DFT results

At the PET-OMAD-S (machine-learned potential) level, Ca2Ag3AuGe2S8 (P2) shows a volume of the unit cell of 339.9 Å³, a number of formula units Z of 1 and a volume per atom of 21.24 Å³.
At the PBEsol level, CuAuSn (I4/mmm) shows a cell volume of 214.6 Å³, a number of atoms in the cell of 12 and a volume per atom of 17.88 Å³.
At the r²SCAN+rVV10 level, Zn2SnSiN4 (P42/nnm) shows a unit cell volume of 191.8 Å³ and a number of formula units Z of 2.
According to rev-vdW-DF2, Ge2BiSbSe5 (R3m) has a cell volume V (hexagonal axes) of 709.8 Å³ and a number of formula units Z of 3.